First-principles data

r2SCAN+rVV10 run on BaSn2Te4 in I422, #97 finished: interband ε2 (0.5 eV) = 8.6, interband ε2 (0.75 eV) = 9.8, interband ε2 (1 eV) = 7.1, interband ε2 (1.25 eV) = 2.2, interband ε2 (1.5 eV) = 3.5, interband ε2 (2 eV) = 12
PBEsol+D3(BJ)+U run on RbMg3ZnPAs2 in Pmm2, #25 finished: volume = 22.3 Å³ per atom
r²SCAN run on H-type lanthanum pyrosilicate, V_Si^0 defect finished: change of the net moment by a vacancy = 0.00 μB
r²SCAN run on Cu9Ga2Ge in P4/mmm finished: interband ε2 (0.5 eV) = 51, interband ε2 (0.75 eV) = 42, interband ε2 (1 eV) = 19, interband ε2 (1.25 eV) = 13, interband ε2 (1.5 eV) = 15, interband ε2 (2 eV) = 9.3
r2SCAN+rVV10 with HSE06 band edges run on ordered Sb2Se0.75S2.25 in P-1, #2, V_Se defect, 2i site, fractional coordinates 0.27, 0.3, 0.29, growth regime where this defect forms most readily (remark: further charges may be stable) finished: formation energy with Fermi level in mid gap = 0.80 eV
HSE06 + spin-orbit coupling run on Sr2Sn in Pnma, #62, electrons finished: Seebeck coefficient at 300 K (doping 1e+18 per cm³) = -343 μV/K, Seebeck coefficient at 300 K (doping 1e+19 per cm³) = -163 μV/K, Seebeck coefficient at 300 K (doping 1e+20 per cm³) = -86 μV/K, Seebeck coefficient at 300 K (doping 1e+21 per cm³) = -33 μV/K
r²SCAN run on BaSrCu2As2 in P-3m1, #164 finished: quadrupole coupling size (Sr) = 12.2 MHz, highest NQR line (Sr) = 2.04 MHz, field gradient Vzz (Cu) = 10.9 ×10²¹ V/m², field gradient's asymmetry (Cu) = 0.00, quadrupole coupling size (Cu) = 57.9 MHz, highest NQR line (Cu) = 28.9 MHz
r²SCAN run on MnNi2Ir in I-4m2, #119 finished: resistivity times mean free path along worst axis = 19.3 ×10⁻¹⁶ Ω m²
PBEsol run on Cu4SnGeS6 in P1, #1, superlattice, 2/2 stacking finished: mean distance from Ge to its 4 nearest neighbours = 2.294 Å
r²SCAN run on Sc2Rh5GaB2 in P4/mbm, #127 finished: interband ε2 (0.5 eV) = 41, interband ε2 (0.75 eV) = 44, interband ε2 (1 eV) = 27, interband ε2 (1.25 eV) = 24, interband ε2 (1.5 eV) = 23, interband ε2 (2 eV) = 19
PBEsol+D4 run on Na2MgSiSe4 in I-42m, #121 finished: hole mass (harmonic mean over directions) = 0.753 m_e, shear modulus (Hill average) = 14.59 GPa, Young's modulus (Hill average) = 38.14 GPa, elastic constant C11 = 45.96 GPa, elastic constant C12 = 26.19 GPa
r²SCAN run on Ti3Bi in Pm-3n, #223 (remark: metallic, and in good metals electrons carry most of the heat) finished: bulk over shear modulus = 1.99, longitudinal sound speed = 4.83 km/s, transverse sound speed = 2.65 km/s, mean sound speed = 2.95 km/s, Debye temperature = 331 K, minimum lattice thermal conductivity = 0.80 W/(m K)
PBEsol run on Ti4TaMo3C6 in P1, #1 finished: volume = 11.4 Å³ per atom
HSE06 + spin-orbit coupling run on γ-manganese tetraphosphide, electrons finished: highest power factor over relaxation time (300 K) = 16 ×10¹⁰ W/(m K² s), highest power factor over relaxation time (600 K) = 21 ×10¹⁰ W/(m K² s), highest power factor over relaxation time (900 K) = 23 ×10¹⁰ W/(m K² s)
r2SCAN + spin-orbit coupling run on Te3Se4 in C2/m, electrons (remark: The undoped crystal's own electrons and holes change the coefficient by 10 μV/K or more up to 10²¹ per cm³ at 300 K, up to 10²¹ at 600 K and up to 10²¹ at 900 K, and the second set's often at heavier doping and lower temperature too. Those values, of which some even have their sign reversed, hang on the overlap, and on giving electrons and holes the same relaxation time. r2SCAN can close a real gap. HSE06 gives these bands no gap) finished: Seebeck coefficient at 900 K (doping 1e+18 per cm³) = 10 μV/K, Seebeck coefficient at 900 K (doping 1e+19 per cm³) = 10 μV/K, Seebeck coefficient at 900 K (doping 1e+20 per cm³) = 10 μV/K, Seebeck coefficient at 900 K (doping 1e+21 per cm³) = 19 μV/K
r²SCAN run on Sr2Pd3AgSb4 in P-4m2 finished: shear modulus = 22.4 GPa, Young's modulus = 61.3 GPa, Poisson ratio = 0.37, density = 7.53 g/cm³, hydrostatic bulk modulus = 76.4 GPa, universal anisotropy index = 0.06
r²SCAN run on TaCuGa2 in P4/mmm (remark: metallic, and in good metals electrons carry most of the heat) finished: electronic thermal conductivity by Wiedemann Franz at 300 K = 89 W/(m K), bulk over shear modulus = 1.87, longitudinal sound speed = 5.00 km/s, transverse sound speed = 2.79 km/s, mean sound speed = 3.11 km/s, Debye temperature = 379 K, minimum lattice thermal conductivity = 0.99 W/(m K)
HSE06 run on TmP5 (thulium pentaphosphide) in P21/m, #11 finished: electronic permittivity = 10.7, refractive index = 3.28, birefringence = 0.175, reflectance below the gap = 0.283, electronic polarisability = 21.8 Å³ per formula unit
PBEsol+D3(BJ) run on BeCd3Se4 in I-42m finished: hole mass (harmonic mean over directions) = 0.238 m_e
r²SCAN run on Sr2Rh4Ga3Sn in P-4m2 finished: elastic constant (C11) = 146 GPa, elastic constant (C12) = 67.5 GPa, elastic constant (C13) = 88.9 GPa, elastic constant (C33) = 136 GPa, elastic constant (C44) = 31.3 GPa, elastic constant (C66) = 37.0 GPa
r²SCAN run on Zr2Ir2Ge in C2/c, #15 finished: unscreened plasma energy of free electrons = 2.53 eV, least unscreened plasma energy over polarisations = 1.95 eV, lowest plasmon = 18.81 eV, sunlight absorbed by an opaque piece = 44 %, daylight through a 10 nm film = 22 %, width of hyperbolic range = 0.00 eV
r²SCAN run on TiMnGe in Pnma, #62 finished: formation energy = -0.55 eV per atom
r²SCAN run on La4YMg3 in P4/mmm, #123 finished: formation energy = -0.07 eV per atom
r²SCAN run on Ti6MoIn in R-3m, #166 finished: magnetic moment = 0.00 μB per atom
r²SCAN run on MgPdAgAu in F-43m, #216 (remark: elastically unstable) finished: density = 10.9 g/cm³
r²SCAN run on Cu4ZnAl in P3m1, #156 finished: magnetic moment = 0.00 μB per atom
r²SCAN run on ZrNiRuAl in F-43m, #216 finished: interband ε2 (3 eV) = 20, interband ε2 (5 eV) = 12
r²SCAN run on TiV2Ru in F-43m, #216 finished: nearest neighbours (Ti–Ru) = 2.64 Å, nearest neighbours (Ti–V) = 2.64 Å, nearest neighbours (V–V) = 2.64 Å
r²SCAN run on Nb2VFe3 in P63/mmc, #194 finished: log moment slope with log volume = 1.24, hydrostatic bulk modulus = 186 GPa
r²SCAN run on MgRh3Ge7 in R-3c, #167 finished: mean Bader charge (Mg) = 1.67 e, mean Bader charge (Rh) = -0.82 e, mean Bader charge (Ge) = 0.11 e
r2SCAN+U run on Ba2NbVO6 in I4/mmm finished: rms displacement along one axis at 0 K (Ba) = 0.035 Å, rms displacement along one axis at 0 K (Nb) = 0.030 Å, rms displacement along one axis at 0 K (V) = 0.037 Å, rms displacement along one axis at 0 K (O) = 0.056 Å
r2SCAN+rVV10 run on BaAg2SnSe2S2 in C2, #5 finished: electron mass (at 3° from c) = 0.21 m_e, electron mass (along b) = 0.31 m_e, electron mass (at 3° from the normal to the bc plane) = 0.46 m_e